Simulation summary

At the r2SCAN level, LiPdAl2 in Fm-3m shows an intermediate-to-maximum principal plasma frequency ratio of 1.